Calculated properties

1. MgPTe3 (space group C2/m, monoclinic), 600 K: r2SCAN+rVV10 median speed of the phonons responsible for heat conduction along the easiest heat-flow direction 1.6 km s⁻¹, median lifetime of phonons carrying heat along the best-conducting direction 7.6 ps
2. ScBr3 (space group R-3, rhombohedral), 600 K: r2SCAN+rVV10 median speed of the phonons responsible for heat conduction along the easiest heat-flow direction 1.3 km s⁻¹, median lifetime of phonons carrying heat along the best-conducting direction 4.0 ps
3. CaB2C2 (space group I4/mcm, tetragonal), 600 K: r2SCAN median speed of the phonons responsible for heat conduction along the easiest heat-flow direction 6.3 km s⁻¹, median lifetime of phonons carrying heat along the best-conducting direction 1.5 ps
4. BiSb3Se6 (space group P2_1/m, monoclinic), 300 K: r2SCAN+rVV10 median speed of the phonons responsible for heat conduction along the easiest heat-flow direction 1.1 km s⁻¹, median lifetime of phonons carrying heat along the best-conducting direction 2.5 ps
5. InGeAsS (space group P3m1, trigonal), 300 K: r2SCAN+rVV10 median group velocity of heat-carrying phonons along the direction of lowest thermal conductivity 0.82 km s⁻¹, median heat-carrier lifetime in the least thermally conductive direction 75 ps
6. PbSbO2Cl (space group Cmcm, orthorhombic), 300 K: r2SCAN median group velocity of heat-carrying phonons along the direction of lowest thermal conductivity 1.2 km s⁻¹, median heat-carrier lifetime in the least thermally conductive direction 11 ps
7. CuCaN (space group P4_2/mmc, tetragonal), 300 K: r2SCAN median group velocity of heat-carrying phonons along the direction of lowest thermal conductivity 2.1 km s⁻¹, median heat-carrier lifetime in the least thermally conductive direction 8.4 ps
8. Bi2Te2S (space group P21/m), at 300 K: r2SCAN+rVV10 median group velocity of heat-carrying phonons along the direction of lowest thermal conductivity 0.94 km s⁻¹, median heat-carrier lifetime in the least thermally conductive direction 7.7 ps
9. PdSiSe3 (space group C2/m), at 600 K: r2SCAN+rVV10 median speed of the phonons responsible for heat conduction along the easiest heat-flow direction 2.2 km s⁻¹, median lifetime of phonons carrying heat along the best-conducting direction 7.1 ps
10. CaO (space group P6_3/mmc, hexagonal), 600 K: r2SCAN median group velocity of heat-carrying phonons along the direction of lowest thermal conductivity 2.9 km s⁻¹, median heat-carrier lifetime in the least thermally conductive direction 6.6 ps
11. Ti2MnGeO6 (space group R3, rhombohedral), 300 K: r2SCAN+U median speed of the phonons responsible for heat conduction along the easiest heat-flow direction 2.4 km s⁻¹, median lifetime of phonons carrying heat along the best-conducting direction 1.9 ps
12. InSiSe3 (space group P-31m, trigonal), 300 K: r2SCAN+rVV10 median speed of the phonons responsible for heat conduction along the easiest heat-flow direction 2.1 km s⁻¹, median lifetime of phonons carrying heat along the best-conducting direction 16 ps
13. RhPtCa2O6 (space group C2/m, monoclinic), 600 K: r2SCAN median speed of the phonons responsible for heat conduction along the easiest heat-flow direction 2.8 km s⁻¹, median lifetime of phonons carrying heat along the best-conducting direction 3.9 ps
14. PdPS (space group Pbcn, orthorhombic), 600 K: r2SCAN+rVV10 median group velocity of heat-carrying phonons along the direction of lowest thermal conductivity 1.4 km s⁻¹, median heat-carrier lifetime in the least thermally conductive direction 47 ps
15. KMoO6As (space group Pnma, orthorhombic), 300 K: r2SCAN median group velocity of heat-carrying phonons along the direction of lowest thermal conductivity 1.8 km s⁻¹, median heat-carrier lifetime in the least thermally conductive direction 3.1 ps